DFT results

Calculations on Cr2MnNi9 (space group P4/mmm) with r²SCAN yield a Mn quadrupolar coupling magnitude of 1.93 MHz and a highest zero-field quadrupole resonance frequency of the Mn nuclei of 0.580 MHz.
With r²SCAN, we obtain for La2Rh3ZnP4 (space group No. 115) a Zn quadrupolar coupling magnitude of 2.13 MHz and a highest zero-field quadrupole resonance frequency of the Zn nuclei of 0.639 MHz.
With r²SCAN, we obtain for Sr4ZnAl (space group No. 123) an Al quadrupolar coupling magnitude of 4.29 MHz and a highest zero-field quadrupole resonance frequency of the Al nuclei of 1.29 MHz.
Calculations on ordered Rb1.5Li0.5ZnF4 (space group No. 164) with r²SCAN yield a Zn quadrupolar coupling magnitude of 11.8 MHz and a highest zero-field quadrupole resonance frequency of the Zn nuclei of 3.54 MHz.
With r²SCAN, we obtain for Ag8Zn2Al (space group No. 12) an Al quadrupolar coupling magnitude of 2.09 MHz and a highest zero-field quadrupole resonance frequency of the Al nuclei of 0.600 MHz.
Calculations on MgCo2Al9 (space group No. 191) with r²SCAN yield a Co quadrupolar coupling magnitude of 6.30 MHz and a highest zero-field quadrupole resonance frequency of the Co nuclei of 1.35 MHz.
Calculations on CuSBr (space group P-3m1) with r2SCAN+rVV10 yield a S quadrupolar coupling magnitude of 25.3 MHz, a highest zero-field quadrupole resonance frequency of the S nuclei of 12.6 MHz, a Vzz(Br) of -5.36 ×10²¹ V/m², an asymmetry parameter of the electric field gradient at Br of 0.05, a Br quadrupolar coupling magnitude of 40.0 MHz and a highest zero-field quadrupole resonance frequency of the Br nuclei of 20.0 MHz.
With r2SCAN+rVV10, we obtain for RhTe6Cl3 (space group No. 167) a Cl quadrupolar coupling magnitude of 18.4 MHz and a highest zero-field quadrupole resonance frequency of the Cl nuclei of 9.20 MHz.
Calculations on Rb2Cr2NpS6 (space group C2/m) with r²SCAN yield a Cr quadrupolar coupling magnitude of 2.19 MHz and a highest zero-field quadrupole resonance frequency of the Cr nuclei of 1.10 MHz.
With r²SCAN, we obtain for La5Ru3Ga2 (space group No. 199) a Ga quadrupolar coupling magnitude of 28.8 MHz and a highest zero-field quadrupole resonance frequency of the Ga nuclei of 14.4 MHz.
With r2SCAN+rVV10, we obtain for KLiPbCl4 (space group P21/m) a Li quadrupolar coupling magnitude of 0.026 MHz, a highest zero-field quadrupole resonance frequency of the Li nuclei of 0.014 MHz, a Vzz(Pb) of 17.0 ×10²¹ V/m² and an asymmetry parameter of the electric field gradient at Pb of 0.29.
Calculations on ordered LaGa0.5Al3.5 (space group No. 115) with r²SCAN yield a Ga quadrupolar coupling magnitude of 20.6 MHz and a highest zero-field quadrupole resonance frequency of the Ga nuclei of 10.3 MHz.
Calculations on Na2LiCdF6 (space group No. 14) with r²SCAN yield a Li quadrupolar coupling magnitude of 0.166 MHz, a highest zero-field quadrupole resonance frequency of the Li nuclei of 0.088 MHz, a Vzz(Cd) of -8.48 ×10²¹ V/m² and an asymmetry parameter of the electric field gradient at Cd of 0.45.
With r²SCAN, we obtain for La4Ir (space group No. 141) a La quadrupolar coupling magnitude of 36.7 MHz.
With r2SCAN+U, we obtain for CrSbPoO6 (space group No. 163) a Sb quadrupolar coupling magnitude of 53.4 MHz, a highest zero-field quadrupole resonance frequency of the Sb nuclei of 16.0 MHz, a Vzz(Po) of -12.5 ×10²¹ V/m², an asymmetry parameter of the electric field gradient at Po of 0.01, a Vzz(O) of -9.38 ×10²¹ V/m² and an asymmetry parameter of the electric field gradient at O of 0.71.
Calculations on K2Zr3OF12 (space group No. 166) with r²SCAN yield an O quadrupolar coupling magnitude of 0.060 MHz and a highest zero-field quadrupole resonance frequency of the O nuclei of 0.018 MHz.
Calculations on CaYInBr6 (space group No. 163) with r2SCAN+rVV10 yield a Br quadrupolar coupling magnitude of 66.3 MHz and a highest zero-field quadrupole resonance frequency of the Br nuclei of 35.8 MHz.
Calculations on ScPt5Al2 (space group No. 139) with r²SCAN yield an Al quadrupolar coupling magnitude of 2.28 MHz and a highest zero-field quadrupole resonance frequency of the Al nuclei of 0.683 MHz.
With r²SCAN, we obtain for Ca2Ni3Ge (space group R-3m) a Ni quadrupolar coupling magnitude of 8.52 MHz, a highest zero-field quadrupole resonance frequency of the Ni nuclei of 4.56 MHz, a Vzz(Ge) of 1.80 ×10²¹ V/m², an asymmetry parameter of the electric field gradient at Ge of 0.00, a Ge quadrupolar coupling magnitude of 8.51 MHz and a highest zero-field quadrupole resonance frequency of the Ge nuclei of 1.42 MHz.
With r2SCAN+rVV10, we obtain for Cs2SrYbAs2 (space group No. 115) a Sr quadrupolar coupling magnitude of 34.5 MHz, a highest zero-field quadrupole resonance frequency of the Sr nuclei of 5.74 MHz, a Vzz(As) of -4.83 ×10²¹ V/m², an asymmetry parameter of the electric field gradient at As of 0.12, an As quadrupolar coupling magnitude of 36.3 MHz and a highest zero-field quadrupole resonance frequency of the As nuclei of 18.2 MHz.
With r2SCAN+rVV10, we obtain for K2CaPbSb2 (space group No. 72) a Ca quadrupolar coupling magnitude of 0.958 MHz, a highest zero-field quadrupole resonance frequency of the Ca nuclei of 0.205 MHz, a Vzz(Pb) of -9.52 ×10²¹ V/m², an asymmetry parameter of the electric field gradient at Pb of 0.04, a Vzz(Sb) of 18.4 ×10²¹ V/m² and an asymmetry parameter of the electric field gradient at Sb of 0.98.
With r²SCAN, we obtain for TaZn2Ga (space group P4/mmm) a Zn quadrupolar coupling magnitude of 18.9 MHz, a highest zero-field quadrupole resonance frequency of the Zn nuclei of 5.50 MHz, a Vzz(Ga) of 10.2 ×10²¹ V/m², an asymmetry parameter of the electric field gradient at Ga of 0.00, a Ga quadrupolar coupling magnitude of 42.2 MHz and a highest zero-field quadrupole resonance frequency of the Ga nuclei of 21.1 MHz.
With r2SCAN+rVV10, we obtain for Cs2SrEuSb2 (space group No. 115) a Sr quadrupolar coupling magnitude of 24.5 MHz, a highest zero-field quadrupole resonance frequency of the Sr nuclei of 4.08 MHz, a Vzz(Eu) of 6.60 ×10²¹ V/m², an asymmetry parameter of the electric field gradient at Eu of 0.00, a Eu quadrupolar coupling magnitude of 144 MHz and a highest zero-field quadrupole resonance frequency of the Eu nuclei of 43.2 MHz.
With r2SCAN+rVV10, we obtain for CsZnCl3 (space group No. 12) a Zn quadrupolar coupling magnitude of 13.3 MHz and a highest zero-field quadrupole resonance frequency of the Zn nuclei of 3.71 MHz.